DFT results

Within r2SCAN+rVV10 shifted to the HSE06 gap, Fr2Ag2ZrSe4 (C222) is found to have a real part of the refractive index for E ∥ a at 589 nm of 2.49, a refractive index nb at 589 nm of 2.43 and a refractive index at 589 nm for light polarized along c of 2.48.
Within r2SCAN and r2SCAN+rVV10, CsSCN (Pnma) is found to have a static εr of 5.0.
Y4NS3 (Cmmm) was studied in PBEsol, where its lowest optical-branch frequency at the BZ center (negative for an imaginary mode) equals 113.7 cm-1, its λe-ph equals 0.367 and its electron MFP at 300 K equals 6.914 nm.
Ba3Pr2UAs6 (C2/m) was studied in r2SCAN+rVV10 (remark: 4f levels left out), where its convex hull distance ΔE_hull equals 44 meV per atom, its D_calc equals 6.22 g/cm^3 and its formation energy per atom including spin-orbit coupling equals -1.401 eV/atom.